- ordered Ag3Ga0.5Al0.5 (P4/mmm), Mg incorporated on the Ag sublattice (Mg_Ag) (next to 8 Ag and 4 Ga), 1 in 24: r2SCAN meta-GGA density of states N(E) averaged over approximately E_F ± 0.4 eV 0.292 states/eV per atom
- In2PdRh (P4/mmm), neutral C interstitial defect (C_i), 32-atom cell: DFT (PBEsol) density of states N(E) averaged over approximately E_F ± 0.4 eV 0.405 states/eV per atom